{"compound": "Mg2CdZnS4", "space_group": "I-42m", "system": "Zn vacancy", "method": "DD-RSH-CAM", "remark": "further charges may be stable", "trap level E_t − E_v (2-/0) [eV]": 2.08, "trap depth E_c − E_t (2-/0) [eV]": 2.23}